compound, space group, case, theory, theoretical bandgap energy [eV], experiment
AlAs, "P4_2/mnm, #136", -3.6% [110] uniaxial strain, DFT-HSE06, 1.9, unstrained AlAs (F-43m): band gap 2.2 eV (298 K)